amorphous silicon scandium titanium oxynitride (Sc/(Si+Sc+Ti) = 0.19, Ti/(Si+Sc+Ti) = 0.08, N/(N+O) = 0.06) / r2SCAN (remark: a learned potential made the glass) / theoretical gap with tail states: 3.103 eV
a-Al$_{0.42}$Si$_{0.41}$Ta$_{0.17}$O$_{1.875}$ / HSE06 (remark: a learned potential made the glass) / theoretical gap with tail states: 5.286 eV
amorphous Si57Sc29Y14 oxide / r2SCAN (remark: a learned potential made the glass) / theoretical gap with tail states: 4.486 eV
a-In–O (40 at.% In and 60 at.% O) / HSE06 (remark: a learned potential made the glass) / theoretical gap with tail states: 2.12 eV
amorphous aluminum silicon oxynitride (Si/(Al+Si) = 0.45, N/(N+O) = 0.19) / HSE06 (remark: a learned potential made the glass) / theoretical gap with tail states: 4.683 eV
amorphous aluminum silicon oxynitride (Si/(Al+Si) = 0.46, N/(N+O) = 0.05) / HSE06 (remark: a learned potential made the glass) / theoretical gap with tail states: 4.972 eV
a-Si–Al–La–O (27.3 at.% Si, 4.8 at.% Al, 2.4 at.% La and 65.5 at.% O) / HSE06 (remark: a learned potential made the glass) / theoretical gap with tail states: 5.785 eV